Within PET-OMAD-S (machine-learned potential), Zr₂MgIn [Pmmm] is found to have a unit-cell volume (Z = 1) of 84.48 Å³.
Sc₂NiPd [P4/mmm] was studied in optB88-vdW, where its unit-cell volume (Z = 1) equals 67.14 Å³.
Within r²SCAN, Y₅AgTe₄ [I4/m] is found to have a unit-cell volume of 578.2 Å³ and a number of formula units Z of 2.
Within r2SCAN+rVV10, In₂S₃ [Pbcn] is found to have a unit-cell volume (20 atoms) of 427.4 Å³ and a volume per atom of 21.37 Å³.
Within r2SCAN+rVV10, OsS₂ [Pnnm] is found to have a unit-cell volume (6 atoms) of 92.52 Å³.
4H-Ge [P63/mmc] was studied in r²SCAN, where its unit-cell volume (8 atoms) equals 182.7 Å³.
Within r²SCAN, Li₂FeInO₄ [Amm2] is found to have a unit-cell volume (16 atoms) of 189.4 Å³ and a volume per atom of 11.84 Å³.
NiSc [Pm3̄m] was studied in r²SCAN, where its unit-cell volume (2 atoms) equals 31.30 Å³.
Within r2SCAN+rVV10, full-Heusler TaFe2Al [Fm-3m] is found to have a unit-cell volume of 200.3 Å³ and a number of atoms in the cell of 16.
Within r²SCAN, V5Ga2C3 [R-3m] is found to have a unit-cell volume (hexagonal axes, 30 atoms) of 336.0 Å³.
Sr₆MgTh₆F₃₀ [R3̄] was studied in r2SCAN+rVV10, where its unit-cell volume (hexagonal axes, Z = 3) equals 1939 Å³.
Ti₄TaFe₅ [P4/mmm] was studied in SevenNet-0 (machine-learned potential), where its unit-cell volume equals 132.0 Å³ and its number of atoms in the cell equals 10.